According to r²SCAN, CoRuZnSn (F-43m, No. 216) has a Drude plasma frequency of 4.62 eV, an rms electron group velocity at E_F of 6.56 ×10⁵ m/s and an electrical resistivity times electron MFP of 15.3 ×10⁻¹⁶ Ω m².
At the r²SCAN level, Ag3Te (Pm-3m, No. 221) shows a Drude plasma frequency of 5.83 eV, an rms electron group velocity at E_F of 11.2 ×10⁵ m/s and an electrical resistivity times electron MFP of 16.8 ×10⁻¹⁶ Ω m².